Simulation summary

According to DFT (PBE), Al2As2Ga2InP3 (#8) has a volume of the unit cell of 458.5 Å³, a number of formula units Z of 2 and a volume per atom of 22.92 Å³.

At the r2SCAN meta-GGA level, rubidium platinocyanide (#74) shows a volume of the unit cell of 928.8 Å³ and a number of atoms in the cell of 44.

According to r2SCAN+rVV10, AsCsMnSb (#11) has a volume of the unit cell of 253.9 Å³, a number of atoms in the cell of 8 and a volume per atom of 31.74 Å³.

At the r2SCAN+rVV10 level, Na3SbTe3 (#161) shows a volume of the unit cell (hexagonal axes, 42 atoms) of 1289 Å³.

At the DFT (PBEsol) level, ZnSO4·7H2O (P212121) shows a volume of the unit cell (Z = 4) of 938.5 Å³.

At the r2SCAN meta-GGA level, Ni5Sr (#62) shows a volume of the unit cell (24 atoms) of 360.5 Å³.

According to DFT (PBEsol), SnZnTe2 (R-3m) has a volume of the unit cell (hexagonal axes) of 317.7 Å³ and a number of formula units Z of 3.

At the r2SCAN meta-GGA level, GaAl3O6 (Ia-3) shows a volume of the unit cell of 724.8 Å³ and a number of formula units Z of 8.

According to DFT (PBE), CdTe2Zn (#122) has a volume of the unit cell of 537.8 Å³ and a number of formula units Z of 4.

At the r2SCAN+rVV10 level, CeRb2Se4Tl (#10) shows a volume of the unit cell (8 atoms) of 252.6 Å³ and a volume per atom of 31.57 Å³.

According to rigid-ion Morse (force field), MgGeO3 (I4/mcm) has a volume of the unit cell (20 atoms) of 195.3 Å³ and a volume per atom of 9.767 Å³.

At the DFT-LDA level, CaAlF6 (Fm-3m) shows a volume of the unit cell (Z = 4) of 499.8 Å³ and a volume per atom of 15.62 Å³.

At the r2SCAN meta-GGA level, F6K4Zn (#167) shows a volume of the unit cell (hexagonal axes) of 1086 Å³ and a number of atoms in the cell of 66.

At the r2SCAN+rVV10 level, Ag2PS4Tl (#121) shows a volume of the unit cell (Z = 2) of 354.6 Å³.

According to vdW-DF2, titanium carbosilicide (#194) has a volume of the unit cell of 152.6 Å³, a number of atoms in the cell of 12 and a volume per atom of 12.72 Å³.

According to SevenNet-l3i5 (machine-learned potential), Zn2SSe (R3m) has a volume of the unit cell (hexagonal axes, 12 atoms) of 263.0 Å³.

According to PET-OMat-S+D3(BJ) (machine-learned potential), Sb4Se3 (#166) has a volume of the unit cell (hexagonal axes, 21 atoms) of 574.6 Å³.

At the PET-OMat-S (machine-learned potential) level, ordered Ti0.5Zr0.5N (#187) shows a volume of the unit cell of 43.65 Å³ and a number of atoms in the cell of 4.

According to PET-OMat-S (machine-learned potential), InPd4 (#74) has a volume of the unit cell of 329.0 Å³ and a number of atoms in the cell of 20.

According to PET-OMat-S (machine-learned potential), InN3Sc2 (#11) has a volume of the unit cell of 144.3 Å³, a number of atoms in the cell of 12 and a volume per atom of 12.02 Å³.

According to r2SCAN+rVV10, BrHIU (#160) has a volume of the unit cell (hexagonal axes) of 313.4 Å³ and a number of atoms in the cell of 12.

At the r2SCANh level, anatase-type zirconium(IV) oxide shows a volume of the unit cell (12 atoms) of 171.2 Å³ and a volume per atom of 14.27 Å³.

At the DFT-LDA level, dimagnesium iron hexahydride (#225) shows a volume of the unit cell (Z = 4) of 246.5 Å³ and a volume per atom of 6.848 Å³.

According to PET-OMat-S (machine-learned potential), AuGaZr4 (#124) has a volume of the unit cell (12 atoms) of 250.8 Å³ and a volume per atom of 20.90 Å³.

At the r2SCAN meta-GGA level, BaS4Ti (#15) shows a volume of the unit cell (24 atoms) of 671.8 Å³ and a volume per atom of 27.99 Å³.

According to DFT (PBE), S5Ta2 (#139) has a volume of the unit cell (14 atoms) of 481.3 Å³.

At the DFT (PBEsol) level, rock-salt SrS (Fm-3m) shows a volume of the unit cell of 213.8 Å³ and a number of atoms in the cell of 8.

According to MACE-MPA-0 (machine-learned potential), AgO6RuTa (#149) has a volume of the unit cell of 116.6 Å³, a number of formula units Z of 1 and a volume per atom of 12.95 Å³.

At the r2SCAN+U level, CrCs2O4Rb (#4) shows a volume of the unit cell of 357.8 Å³ and a number of atoms in the cell of 16.

According to r2SCAN meta-GGA, Al4Ga3W2 (#12) has a volume of the unit cell (Z = 2) of 270.5 Å³ and a volume per atom of 15.03 Å³.

At the r2SCAN meta-GGA level, Ga4NAs2P (I-42m) shows a volume of the unit cell (16 atoms) of 299.8 Å³ and a volume per atom of 18.74 Å³.

At the r2SCAN meta-GGA level, HfO4V (#65) shows a volume of the unit cell (Z = 2) of 134.0 Å³.